DFT results

DFT (r2SCAN) predicts that CsLaPbF6 (No. 150) (P3 site ordering, fraction of unlike pairs = 40%) (remark: doubtful) has a hole mass (harmonic mean over directions) of 4.130 m_e.

DFT (PBEsol) gives Ba2La2O2S3 (C2/m) (remark: doubtful: it relaxed to a cell whose proportions differ from the given one's by over 8%) a hole mass (harmonic mean over directions) of 1.997 m_e, a shear modulus (Hill average) of 22.07 GPa, a Young's modulus (Hill average) of 56.52 GPa, a Poisson's ratio (Hill average) of 0.281 and a longitudinal speed of sound in a polycrystal of 3.806 km/s.

DFT (r2SCAN) predicts that Ca2SrSn2O7 (No. 139) has a hole mass (harmonic mean over directions) of 1.227 m_e.

HSEsol predicts that Li2PbF6 (No. 146) (remark: doubtful) has a hole mass (harmonic mean over directions) of 4.517 m_e.

DFT (PBEsol) predicts that ScNbO4 (Cmmm) (+0.8% uniaxial strain along [100]) has a hole mass (harmonic mean over directions) of 2.124 m_e, an energy relative to the unstrained cell of 0.893 meV/atom and a uniaxial stress, positive in tension of 3.379 GPa.

DFT (PBEsol) predicts that MgY2HfO6 (R-3) has a hole mass (harmonic mean over directions) of 1.333 m_e, a shear modulus (Hill average) of 70.40 GPa, a Young's modulus (Hill average) of 175.2 GPa, an elastic constant C11 of 321.2 GPa and an elastic constant C12 of 125.7 GPa.

HISS predicts that Rb2YH5 (I4mm) (remark: doubtful) has a hole mass (harmonic mean over directions) of 3.897 m_e.

DFT (LDA) gives Mg3BeS2Se2 (No. 160) a hole mass (harmonic mean over directions) of 0.569 m_e, a shear modulus (Hill average) of 16.68 GPa, a Young's modulus (Hill average) of 45.79 GPa, an elastic constant C11 of 81.78 GPa and an elastic constant C12 of 45.99 GPa.

DFT (PBEsol) gives MgCu2ZrTe4 (No. 121) a hole mass (harmonic mean over directions) of 0.896 m_e.

r²SCAN+D3(BJ) gives Pb4H6Cl10Si4 (No. 2) (remark: doubtful) a hole mass (harmonic mean over directions) of 5.287 m_e.

DFT (PBEsol) predicts that BeZnSi2SbP3 (P1) has a hole mass (harmonic mean over directions) of 0.250 m_e, a shear modulus (Hill average) of 53.70 GPa, a Young's modulus (Hill average) of 132.7 GPa, a highest zone-centre vibration of the computed cell of 559.5 cm⁻¹, an energy of mixing from BeZnSi2P4 and BeZnSi2Sb4 in the I-4 structure of 42.36 meV/atom and a Poisson's ratio (Hill average) of 0.235.

DFT (r2SCAN) predicts that KTlPdCl3Br (Pm) (remark: doubtful) has a hole mass (harmonic mean over directions) of 1.470 m_e.

DFT (PBEsol) gives LaAsO4 (I41/amd) (on the lattice of LaVO4) (remark: doubtful) a hole mass (harmonic mean over directions) of 1.744 m_e.

MS1 predicts that C6H12N3OP (No. 160) (pressure: 8 GPa) has a hole mass (harmonic mean over directions) of 1.866 m_e.

EV93 predicts that Cd2HgSe2Te (No. 44) has a hole mass (harmonic mean over directions) of 0.161 m_e.

r²SCAN+D3(BJ) gives In2GaSe2S (No. 156) a hole mass (harmonic mean over directions) of 0.294 m_e.